Calculated properties

Task: estimate the r²SCAN+rVV10 result for LiAcTe2 (space group R-3m).
Answer: volume of the conventional unit cell (hexagonal axes) 404.8 Å³ and number of atoms in the cell 12

Task: estimate the r²SCAN+rVV10 result for AgMg2AlS4 (space group I-42m).
Answer: volume of the conventional unit cell 346.9 Å³ and number of atoms in the cell 16

Task: estimate the r2SCAN result for K2Li2PbO4 (space group C2/m, monoclinic).
Answer: volume of the conventional unit cell (Z = 2) 243.3 Å³

Task: estimate the PBEsol result for Ni3ZnC (space group Pm-3m, cubic).
Answer: volume of the conventional unit cell 51.47 Å³, number of formula units Z 1 and volume per atom 10.29 Å³

Task: estimate the r²SCAN+D3(BJ)-ATM result for KLaSn2O6 (space group P4/mmm, tetragonal).
Answer: volume of the conventional unit cell 133.0 Å³ and number of formula units Z 1

Q: What does PET-OMAD-S (machine-learned potential) give for Pb2Ge8SeS3Te6 (space group Cm, monoclinic)?
A: The volume of the conventional unit cell is 1000 Å³ and the number of formula units Z is 2.

Q: What does SG4 give for Ta2CdC (space group P63/mmc, hexagonal)?
A: The volume of the conventional unit cell (8 atoms) is 121.9 Å³.

Task: estimate the PET-MAD-S 1.6 (machine-learned potential) result for cubic cadmium selenide (space group F-43m, cubic).
Answer: volume of the conventional unit cell (Z = 4) 230.9 Å³

Task: estimate the PBE result for AgCd2FeTe4 (space group Cm, monoclinic).
Answer: volume of the conventional unit cell (16 atoms) 527.0 Å³

Task: estimate the HISS result for MgCd2Be2Te5 (space group I-4m2, tetragonal).
Answer: volume of the conventional unit cell 582.4 Å³ and number of atoms in the cell 20

Task: estimate the r2SCAN result for ZrNi5Al2 (space group I4/mmm, tetragonal).
Answer: volume of the conventional unit cell 197.3 Å³ and number of atoms in the cell 16

Task: estimate the PBE result for rock-salt RbI (space group Fm-3m).
Answer: volume of the conventional unit cell 419.6 Å³ and number of formula units Z 4

Q: What does PBEsol give for LiBaP (space group P-6m2, hexagonal)?
A: The volume of the conventional unit cell is 73.17 Å³, the number of atoms in the cell is 3 and the volume per atom is 24.39 Å³.

Task: estimate the PET-OMAD-S (machine-learned potential) result for In4GaAs4Sb (space group I-4m2, tetragonal).
Answer: volume of the conventional unit cell 565.9 Å³ and number of formula units Z 2

Task: estimate the r2SCAN result for TiWRe2 (space group Fm-3m, cubic).
Answer: volume of the conventional unit cell (16 atoms) 242.1 Å³

Q: What does r²SCAN+rVV10 give for gold monoiodide (AuI) (space group P-31m, trigonal)?
A: The volume of the conventional unit cell (12 atoms) is 408.8 Å³.

Task: estimate the PBEsol result for KBe4As3 (space group P4/mmm, tetragonal).
Answer: volume of the conventional unit cell (8 atoms) 136.6 Å³ and volume per atom 17.07 Å³

Q: What does r²SCAN+rVV10 give for BeCdGe2P4 (space group I-4, tetragonal)?
A: The volume of the conventional unit cell is 315.4 Å³ and the number of formula units Z is 2.

Task: estimate the PBE result for Hf5CN4 (space group R-3m, rhombohedral).
Answer: volume of the conventional unit cell (hexagonal axes) 352.9 Å³, number of formula units Z 3 and volume per atom 11.76 Å³

Task: estimate the SCAN result for wurtzite SiGe (space group P63mc, hexagonal).
Answer: volume of the conventional unit cell 85.14 Å³, number of formula units Z 2 and volume per atom 21.29 Å³

Task: estimate the EAM (force field) result for CoPd4Ni3 (space group P3m1, trigonal).
Answer: volume of the conventional unit cell (Z = 1) 105.3 Å³

Task: estimate the PBEsol result for Pd5Cu (space group Cmmm, orthorhombic).
Answer: volume of the conventional unit cell (Z = 2) 168.6 Å³ and volume per atom 14.05 Å³

Task: estimate the r²SCAN+rVV10 result for LiPbPaS4 (space group Imma).
Answer: volume of the conventional unit cell 743.7 Å³ and number of formula units Z 4

Task: estimate the PBE+D3(BJ) result for ordered InSe0.5S0.5 (space group P63mc, hexagonal).
Answer: volume of the conventional unit cell 223.4 Å³ and number of atoms in the cell 8